First-principles data

Ni3Ba (P63/mmc) | r2SCAN | elastic constant (C11) 202 GPa | elastic constant (C12) 64.7 GPa | elastic constant (C13) 22.0 GPa | elastic constant (C33) 132 GPa | elastic constant (C44) 9.2 GPa
zinc-blende InAs (F-43m), on the r2SCAN+rVV10 structure | evGW0 | calculated least direct gap 0.38 eV; vs measured: band gap = 0.35 eV (bulk)
RuMn3 (Pm-3m) | r2SCAN (remark: doubtful: a missing or small moment may come from starting with too little spin, or none) | volume 11.3 Å³ per atom
Sr2Zn4SnSi3 (P-4m2) | r2SCAN | electrons per atom (filled shells, Si 3p) 3.9 | band centre from the Fermi level (filled shells, Si 3p) -2.98 eV
K2VF5·H2O (C2/c) | r2SCAN+U | field gradient Vzz (H) 3.20 ×10²¹ V/m² | field gradient's asymmetry (H) 0.14 | quadrupole coupling size (H) 0.221 MHz | highest NQR line (H) 0.173 MHz
Sn2SiGe5 (Cm), +1% biaxial strain in the (001) plane | r2SCAN | lowest optical phonon at the zone centre (negative if imaginary) 51.13 cm⁻¹
Ta3BC2 (I4/mmm) | r2SCAN | wavelength (dip in reflectance) 650 nm | reflectance (dip in reflectance) 34 %
Sn3CdGeTe2Se3 (P3m1) | r2SCANh | formation energy -0.35 eV per atom
ordered PuSe0.25S0.75 (Pm-3m), (001) in-plane biaxial strain of +1.6% | SevenNet-l3i5 (machine-learned potential) | volume 23.4 Å³ per atom
Li2BaCaSb2 (P-3m1) | PBE0 | lowest optical phonon at the zone centre (negative if imaginary) 71.74 cm⁻¹
Sn5GaNi3 (C2/m) | r2SCAN | mean Bader basin volume (Ni) 15.3 Å³ | mean Bader basin volume (Ga) 19.6 Å³ | mean Bader basin volume (Sn) 24.7 Å³
FeNb4Si (I422) | r2SCAN | states at the Fermi level per eV per atom of its element (Nb 4d) 0.82 | states at the Fermi level per eV per atom of its element (Fe 3d) 0.55 | states at the Fermi level per eV per atom of its element (Si 3p) 0.12